Computed values

[DFT-PBE] C4MoNbW2 (No. 25): unit-cell volume = 86.09 Å³, number of atoms in the cell = 8, volume per atom = 10.76 Å³